With r2SCAN, we obtain for YCuS₂ (No. 10) a vibrational entropy at 50 K of 12.4 J/(mol K), a vibrational entropy at 100 K of 40.4 J/(mol K), a vibrational entropy at 200 K of 90.4 J/(mol K), a vibrational entropy at 298 K of 125.6 J/(mol K), a vibrational entropy at 600 K of 192.4 J/(mol K) and a vibrational entropy at 1000 K of 242.8 J/(mol K).

With r2SCAN+rVV10, we obtain for YScSe₃ (No. 146) a heat capacity at constant volume (50 K) of 40.5 J/(mol K), a heat capacity at constant volume (100 K) of 84.5 J/(mol K), a heat capacity at constant volume (200 K) of 112.0 J/(mol K), a heat capacity at constant volume (298 K) of 118.5 J/(mol K), a heat capacity at constant volume (600 K) of 123.0 J/(mol K) and a heat capacity at constant volume (1000 K) of 124.0 J/(mol K).

With PBEsol+DMFT, we obtain for RuGe (No. 191) a linear specific heat coefficient γ of 8.212 mJ/(mol K²).

Calculations on TaSb₃S₈ (No. 166) with r2SCAN+rVV10 yield an energy above hull (E_hull) of 50 meV/atom, an energy of cohesion of 3.92 eV/atom, a total density of states (TDOS) at EF of 0.37 per eV per atom, an unenhanced Sommerfeld coefficient γ of 10.4 mJ/(mol K²), a crystallographic density Dx of 4.70 g cm⁻³ and a formation energy with SOC of -0.462 eV/atom.